DFT results

With LDA, we obtain for LuPb (space group Cmcm) a unit cell volume of 207.2 Å³, a number of atoms in the cell of 8 and a volume per atom of 25.90 Å³.

Calculations on BiGaO3 (space group Cm) with HSE06 yield a unit cell volume (Z = 2) of 131.7 Å³.

Calculations on Ag2Zn6Al (space group C2/c) with r2SCAN yield a unit cell volume (36 atoms) of 565.2 Å³.

With LDA, we obtain for Sr2CoAuN (space group P4/mmm) a unit cell volume of 96.69 Å³ and a number of formula units Z of 1.

With PBEsol, we obtain for RhPd4Pt4 (space group Cm) a unit cell volume of 263.2 Å³ and a number of formula units Z of 2.

Calculations on Fe2Ni3 (space group R-3m) with MACE-MPA-0 (machine-learned potential) yield a unit cell volume (hexagonal axes) of 170.0 Å³, a number of formula units Z of 3 and a volume per atom of 11.34 Å³.

With PBEsol, we obtain for RbBiSe2 (space group R-3m) a unit cell volume (hexagonal axes) of 374.9 Å³ and a number of formula units Z of 3.

With r2SCAN, we obtain for K4Cu3O4 (space group Immm) a unit cell volume of 574.9 Å³ and a number of atoms in the cell of 22.

With r2SCAN, we obtain for Sc4YN5 (space group R-3m) a unit cell volume (hexagonal axes, 30 atoms) of 360.5 Å³.

With PBEsol, we obtain for NbAsP (space group C2/m) a unit cell volume (12 atoms) of 201.1 Å³.

Calculations on FeRu3 (space group Pm-3m) with PBEsol yield a unit cell volume (4 atoms) of 50.67 Å³ and a volume per atom of 12.67 Å³.

With r²SCAN+rVV10, we obtain for W4Ni3 (space group P6/mmm) a unit cell volume of 93.15 Å³ and a number of formula units Z of 1.